Simulation summary

According to r2SCAN+rVV10, CsScGeS3 (P21/m) has an effective mass of electrons along the crystallographic b axis of 0.20 mₑ, an electron mass 8° off the c-axis of 3.2 mₑ and an electron mass in a direction 8° away from the perpendicular to the b–c plane of 6.2 mₑ.
At the r²SCAN level, La<sub>12</sub>SnGe<sub>4</sub>S<sub>28</sub> (P1) shows an effective mass m<sub>n</sub>* for electrons 21° away from [111] of 2.5 mₑ, an effective mass m<sub>n</sub>* for electrons 19° away from [1−1−1] of 2.7 mₑ and a conduction-band effective mass at 9° to the b direction of 7.3 mₑ.
According to r²SCAN, ErAcNpO6 (P-31c) has an electron effective mass in the ab plane of 28 mₑ and an effective mass of electrons along the crystallographic c axis of 47 mₑ.
According to r2SCAN+rVV10, Eu(OH)Br·2H<sub>2</sub>O (P4/nmm) has an electron effective mass in the ab plane of 0.44 mₑ and an effective mass of electrons along the crystallographic c axis of 0.41 mₑ.
At the r2SCAN+rVV10 level, RbBaMnS<sub>4</sub> (P2<sub>1</sub>/m) shows an electron effective mass along a direction 19° from [100] of 0.74 mₑ, an effective mass of electrons along the crystallographic b axis of 0.91 mₑ and an electron effective mass in a direction tilted 19 degrees from the perpendicular to the ab plane of 2.4 mₑ.
At the r²SCAN level, SrBiO3 (R3) shows an electron effective mass in the ab plane of 3.8 mₑ and an effective mass of electrons along the crystallographic c axis of 3.5 mₑ.
At the r2SCAN+rVV10 level, LiPbI3 (P21/m) shows an effective mass of electrons along the crystallographic b axis of 0.24 mₑ, an electron effective mass in a direction tilted 7 degrees from the perpendicular to the ab plane of 0.76 mₑ and an electron effective mass along a direction 7° from [100] of 3.1 mₑ.
At the r²SCAN level, Ra<sub>2</sub>ScO<sub>3</sub>Cl (P4/nmm) shows an electron effective mass in the ab plane of 0.54 mₑ and an effective mass of electrons along the crystallographic c axis of 1.6 mₑ.